DFT results

NaTi2I6 [C2] by r²SCAN+U+rVV10 => effective mass of electrons 3.40 m_e
CaFe4As3 [Pnma] by r²SCAN => G 40.4 GPa, Young's modulus 102 GPa, ν 0.27, D_calc 6.11 g cm⁻³, modulus of hydrostatic compression 73.4 GPa, universal anisotropy index (5G_V/G_R + K_V/K_R − 6) 0.42
Bi14WO24 [P1] by r²SCANh (remark: without LO-TO splitting) => highest-frequency Γ mode without LO–TO splitting 953 1/cm
Ti4ZnRh [P4/nmm], uniaxial [110] strain of -0.75% by PET-OMAD-S (machine-learned potential) => mean atomic volume 15.3 A^3/atom